* CoNiP (P4/nmm): DFT (LDA) lowest optical phonon frequency at Γ (imaginary shown as negative) 117.2 cm-1